First-principles data

Task: estimate the r2SCAN result for Cr2AlB in No. 194.
Answer: volume of the conventional unit cell 89.92 Å³ and number of formula units Z 2

Task: estimate the r2SCAN+rVV10 result for BaSc2RuSb in I4/mmm.
Answer: unit cell volume 522.2 Å³ and number of formula units Z 4

Task: estimate the r2SCAN result for TaNiAs2 in No. 62.
Answer: unit cell volume 245.8 Å³ and number of atoms in the cell 16

Q: What does PBEsol give for Ga2Al2PNSb2 in No. 3?
A: The unit cell volume is 168.0 Å³ and the number of formula units Z is 1.

Q: What does r2SCAN give for half-Heusler LuPtBi in F-43m?
A: The unit cell volume (Z = 4) is 291.2 Å³.

Q: What does PBEsol give for Ga3NP2 in Imm2?
A: The cell volume V (Z = 2) is 201.3 Å³.

Task: estimate the PBEsol result for Zn2HfO4 in No. 227.
Answer: cell volume V 646.8 Å³ and number of atoms in the cell 56

Q: What does PBEsol give for SrCuInS3 in No. 63?
A: The cell volume V (Z = 4) is 484.1 Å³ and the volume per atom is 20.17 Å³.

Q: What does PET-OMat-S (machine-learned potential) give for YbNbO4 in No. 141?
A: The unit cell volume is 346.3 Å³ and the number of atoms in the cell is 24.

Task: estimate the PET-MAD-S 1.6 (machine-learned potential) result for TaW in No. 65.
Answer: unit cell volume 67.44 Å³ and number of formula units Z 2

Task: estimate the PET-MAD-S 1.6 (machine-learned potential) result for PbHfO3 in No. 11.
Answer: unit-cell volume (10 atoms) 150.2 Å³

Q: What does r2SCAN+rVV10 give for C18H13N3O3 in No. 2?
A: The unit-cell volume is 700.8 Å³ and the number of formula units Z is 2.

Q: What does CHGNet 0.3.0 (machine-learned potential) give for MnP-type NiSi in Pnma?
A: The volume of the unit cell (Z = 4) is 97.28 Å³.

Task: estimate the HSE06 result for Al5Ga3P4As4 in No. 8.
Answer: volume of the unit cell 710.5 Å³, number of atoms in the cell 32 and volume per atom 22.20 Å³

Q: What does PBEsol give for V4NO in I41md?
A: The cell volume V is 250.0 Å³ and the number of formula units Z is 4.

Q: What does PET-OMAD-S (machine-learned potential) give for CsYAl8 in C2/m?
A: The unit cell volume (20 atoms) is 436.8 Å³.